According to HSE06, MnTcO3 (Pnma) has a computed band gap Eg of 2.00 eV.

At the PBEsol+D3(BJ) level, hexagonal KAuTe (P63/mmc) shows a computed band gap Eg of 0.00 eV.